| crystal | symmetry | functional | theoretical absorption onset energy minus bandgap [eV] | direct absorption edge (α = 10 μm⁻¹) [eV] | direct optical absorption coefficient α at λ = 589 nm [per μm] | photovoltaic efficiency limit of a 0.5 μm film from direct optical transitions [%] |
|---|---|---|---|---|---|---|
| Cs2PuO2Br4 | C2/m | r2SCAN+rVV10 shifted to the HSE06 gap | 0.19 | 2.63 | 0.17 | 17.5 |